2H-SiC (P63mc) | PBEsol | volume of the conventional unit cell 41.58 Å³ | number of atoms in the cell 4 | volume per atom 10.40 Å³
cubic CuSO4 (F-43m, no. 216) | PBE | volume of the conventional unit cell 494.9 Å³ | number of atoms in the cell 24 | volume per atom 20.62 Å³
orthorhombic BaNd2NiO5 (Immm, no. 71) | r2SCAN+U | volume of the conventional unit cell (Z = 2) 267.7 Å³
trigonal Ga2AlP2Sb (P3m1, no. 156) | PBE | volume of the conventional unit cell 142.2 Å³ | number of atoms in the cell 6
monoclinic C4H9N (P21/c, no. 14) | HSE06+D3 | volume of the conventional unit cell 429.6 Å³ | number of formula units Z 4
tetragonal Sr2MgCrO6 (I4/m, no. 87) | r2SCAN | volume of the conventional unit cell (20 atoms) 229.6 Å³
monoclinic CaPb2Br2Cl4 (Cm, no. 8) | rVV10 | volume of the conventional unit cell (18 atoms) 561.8 Å³ | volume per atom 31.21 Å³
monoclinic GeSi2N4 (Pm, no. 6) | PBE | volume of the conventional unit cell (14 atoms) 158.2 Å³ | volume per atom 11.30 Å³
Ti4O7 (P-1) | revPBE+D3 | volume of the conventional unit cell 230.6 Å³ | number of atoms in the cell 22
monoclinic RbBa2P5O15 (Pc, no. 7) | r2SCAN | volume of the conventional unit cell (46 atoms) 696.9 Å³ | volume per atom 15.15 Å³
orthorhombic CuScSnSe3 (Cmcm, no. 63) | r2SCAN | volume of the conventional unit cell 526.8 Å³ | number of formula units Z 4
cubic BaF2 (Fm-3m, no. 225) | r2SCAN+U | volume of the conventional unit cell (12 atoms) 237.7 Å³